bismuth iridium oxide Bi3IrO7 [#63] by DFT-r2SCAN → B 150 GPa
TlAlO2 [Fd-3m] by DFT-r2SCAN → B 107 GPa
Pb2MgTeO6 [#225] by DFT-r2SCAN → B 138 GPa
ordered W0.5Mo0.5O3 [#160] by DFT-r2SCAN → B 138 GPa
Ba2BiIrO6 [Fm-3m] by DFT-r2SCAN (remark: In frozen waves, with the same functional and other k-points, the mode nearest to the one at 146i cm⁻¹ lies at 93i, so that frequency is doubtful; In frozen waves, with the same functional and other k-points, the mode nearest to the one at 311 cm⁻¹ lies at 283, so that frequency is doubtful) → B 142 GPa